Calculated properties

At the r2SCAN+rVV10 level, a dilute Ga solute in MoTe2 (P21/m) (remark: it replaces Te) shows an E_sol at the solubility limit of 1.15 eV and a volume change ΔV of 0.8 Å³ per solute atom.
At the r2SCAN meta-GGA level, the dilute point defect N(S) in Zr5Pb3S (P63/mcm) shows an E_sol at the solubility limit of 0.15 eV and a volume change ΔV of -8.2 Å³ per solute atom.
According to r2SCAN meta-GGA, a dilute Al solute in Ni2HfSb (P63/mmc) (remark: it replaces Sb) has an E_sol at the solubility limit of 0.46 eV and a volume change ΔV of -5.1 Å³ per solute atom.
According to r2SCAN meta-GGA, As in dilute solid solution in Mn2Ge (P63/mmc) (remark: it replaces Ge) has an E_sol at the solubility limit of 0.50 eV and a volume change ΔV of 1.4 Å³ per solute atom.
At the r2SCAN meta-GGA level, a dilute As solute in tetragonal Fe2B (I4/mcm) (remark: it replaces B) shows an E_sol at the solubility limit of 1.85 eV and a volume change ΔV of 10.7 Å³ per solute atom.